According to r2SCAN+U, CaMn2SbO4 (space group C2/c) has a magnitude of the Mn spin magnetic moment with spin-orbit coupling of 4.11 μB. According to r²SCAN, TiVSn4 (space group I4/mcm) has a magnitude of the Ti spin magnetic moment with spin-orbit coupling of 1.06 μB, a magnitude of the V spin magnetic moment with spin-orbit coupling of 1.84 μB and a total ms (with SOC) of 0.71 μB per formula unit. At the r²SCAN level, Sr3CuIrO6 (space group C2/c) shows a magnitude of the Cu spin magnetic moment with spin-orbit coupling of 0.59 μB. According to r2SCAN+U, K3PbMn2F9 (space group P-3m1) has a magnitude of the Mn spin magnetic moment with spin-orbit coupling of 4.20 μB. At the r2SCAN+rVV10 level, RbPu3Br8 (space group Pm-3m) shows a magnitude of the Pu spin magnetic moment with spin-orbit coupling of 5.27 μB and a total ms (with SOC) of 16.61 μB per formula unit. According to r²SCAN, NaNpN2 (space group C2/m) has a magnitude of the Np spin magnetic moment with spin-orbit coupling of 1.56 μB. At the r2SCAN+rVV10 level, MnTh2Se5 (space group C2/c) shows a magnitude of the Mn spin magnetic moment with spin-orbit coupling of 4.30 μB. At the r2SCAN+U level, Ba3NiSb2O9 (space group P63mc) shows a magnitude of the Ni spin magnetic moment with spin-orbit coupling of 1.68 μB. At the r²SCAN level, Ba2UBe2As4 (space group C2/m) shows a magnitude of the U spin magnetic moment with spin-orbit coupling of 1.85 μB and a total ms (with SOC) of 1.87 μB per formula unit. According to r2SCAN+U+rVV10, Fe2SnBr6Cl2 (space group P-3) has a magnitude of the Fe spin magnetic moment with spin-orbit coupling of 3.78 μB and a magnitude of the Cl spin magnetic moment with spin-orbit coupling of 0.19 μB. According to r²SCAN, Li2MnPtO6 (space group C2) has a magnitude of the Mn spin magnetic moment with spin-orbit coupling of 2.33 μB, a magnitude of the Pt spin magnetic moment with spin-orbit coupling of 0.43 μB, a magnitude of the O spin magnetic moment with spin-orbit coupling of 0.15 μB and a total ms (with SOC) of 1.14 μB per formula unit. According to r²SCAN, Eu2ThH8 (space group Immm) has a magnitude of the Eu spin magnetic moment with spin-orbit coupling of 6.53 μB. At the r2SCAN+rVV10 level, Li2ScPuTe4 (space group P2/m) shows a magnitude of the Pu spin magnetic moment with spin-orbit coupling of 4.75 μB. At the r²SCAN level, ThMoB4 (space group Cmmm) shows a magnitude of the Mo spin magnetic moment with spin-orbit coupling of 0.22 μB and a total ms (with SOC) of 0.37 μB per formula unit. At the r²SCAN level, Au2F5 (space group C2/c) shows a magnitude of the Au spin magnetic moment with spin-orbit coupling of 0.19 μB. At the r²SCAN level, Ni15PtAl4 (space group P4/mmm) shows a magnitude of the Pt spin magnetic moment with spin-orbit coupling of 0.34 μB and a total ms (with SOC) of 5.98 μB per formula unit.